Simulation summary

Ca3Ge2Si2 (Immm); r²SCAN; Ca 3d contribution to N(E_F) in states per eV per Ca atom: 0.50; Ge 4s contribution to N(E_F) in states per eV per Ge atom: 0.034; Ge 4p contribution to N(E_F) in states per eV per Ge atom: 0.25; Si 3p contribution to N(E_F) in states per eV per Si atom: 0.35
ScFe6In6 (Immm); r²SCAN; Sc 3d contribution to N(E_F) in states per eV per Sc atom: 0.88; Fe 3d contribution to N(E_F) in states per eV per Fe atom: 0.79; In 5s contribution to N(E_F) in states per eV per In atom: 0.034; In 5p contribution to N(E_F) in states per eV per In atom: 0.24
Cu3GaPt12 (P4/mmm); r²SCAN; Pt 5d contribution to N(E_F) in states per eV per Pt atom: 0.81; Cu 3d contribution to N(E_F) in states per eV per Cu atom: 0.30; Ga 4s contribution to N(E_F) in states per eV per Ga atom: 0.23; Ga 4p contribution to N(E_F) in states per eV per Ga atom: 0.11
Ge4Ni6Y (P-6m2); r²SCAN; Y 4d contribution to N(E_F) in states per eV per Y atom: 0.72; Ni 3d contribution to N(E_F) in states per eV per Ni atom: 0.63; Ge 4s contribution to N(E_F) in states per eV per Ge atom: 0.034; Ge 4p contribution to N(E_F) in states per eV per Ge atom: 0.33
V2ZnC (P63/mmc); r²SCAN; V 3d contribution to N(E_F) in states per eV per V atom: 0.75; Zn 3d contribution to N(E_F) in states per eV per Zn atom: 0.013; C 2p contribution to N(E_F) in states per eV per C atom: 0.024
La5RhSi2 (Pnma); r²SCAN; La 5d contribution to N(E_F) in states per eV per La atom: 0.72; La 4f contribution to N(E_F) in states per eV per La atom: 0.072; Rh 4d contribution to N(E_F) in states per eV per Rh atom: 0.15; Si 3p contribution to N(E_F) in states per eV per Si atom: 0.17
Ag3Bi2SnTe6 (C2/m); r²SCAN+rVV10; Ag 4d contribution to N(E_F) in states per eV per Ag atom: 0.048; Bi 6s contribution to N(E_F) in states per eV per Bi atom: 0.029; Bi 6p contribution to N(E_F) in states per eV per Bi atom: 0.060; Sn 5s contribution to N(E_F) in states per eV per Sn atom: 0.26; Sn 5p contribution to N(E_F) in states per eV per Sn atom: 0.044; Te 5s contribution to N(E_F) in states per eV per Te atom: 0.006
Au2PbY2 (P4_2/mnm); r²SCAN; Y 4d contribution to N(E_F) in states per eV per Y atom: 0.41; Au 5d contribution to N(E_F) in states per eV per Au atom: 0.030; Pb 6s contribution to N(E_F) in states per eV per Pb atom: 0.026; Pb 6p contribution to N(E_F) in states per eV per Pb atom: 0.21
As2BaCoIr (I-4m2); r²SCAN; Ba 5d contribution to N(E_F) in states per eV per Ba atom: 0.52; Co 3d contribution to N(E_F) in states per eV per Co atom: 0.72; Ir 5d contribution to N(E_F) in states per eV per Ir atom: 0.53; As 4s contribution to N(E_F) in states per eV per As atom: 0.022; As 4p contribution to N(E_F) in states per eV per As atom: 0.32
La3MgZn4 (R-3m); r²SCAN; La 5d contribution to N(E_F) in states per eV per La atom: 1.22; La 4f contribution to N(E_F) in states per eV per La atom: 0.13; Zn 3d contribution to N(E_F) in states per eV per Zn atom: 0.013
skutterudite As12CeFe4; r²SCAN; Ce 5d contribution to N(E_F) in states per eV per Ce atom: 0.006; Ce 4f contribution to N(E_F) in states per eV per Ce atom: 0.96; Fe 3d contribution to N(E_F) in states per eV per Fe atom: 0.035; As 4s contribution to N(E_F) in states per eV per As atom: 0.001; As 4p contribution to N(E_F) in states per eV per As atom: 0.007
AgCu4Pd3 (I4/mmm); r²SCAN; Pd 4d contribution to N(E_F) in states per eV per Pd atom: 0.17; Cu 3d contribution to N(E_F) in states per eV per Cu atom: 0.12; Ag 4d contribution to N(E_F) in states per eV per Ag atom: 0.033
Cu3SiTi2 (P6_3/mmc); r²SCAN; Ti 3d contribution to N(E_F) in states per eV per Ti atom: 0.77; Cu 3d contribution to N(E_F) in states per eV per Cu atom: 0.097; Si 3p contribution to N(E_F) in states per eV per Si atom: 0.16
B2CeRu3 (P6/mmm); r²SCAN; Ce 5d contribution to N(E_F) in states per eV per Ce atom: 0.33; Ce 4f contribution to N(E_F) in states per eV per Ce atom: 0.90; Ru 4d contribution to N(E_F) in states per eV per Ru atom: 0.71; B 2p contribution to N(E_F) in states per eV per B atom: 0.17
Co3In16Zr4 (P4/mmm); r²SCAN; Zr 4d contribution to N(E_F) in states per eV per Zr atom: 1.03; Co 3d contribution to N(E_F) in states per eV per Co atom: 0.84; In 5s contribution to N(E_F) in states per eV per In atom: 0.040; In 5p contribution to N(E_F) in states per eV per In atom: 0.15
TiCo3Al2 (Cmmm); r²SCAN; Ti 3d contribution to N(E_F) in states per eV per Ti atom: 0.32; Co 3d contribution to N(E_F) in states per eV per Co atom: 0.26; Al 3p contribution to N(E_F) in states per eV per Al atom: 0.14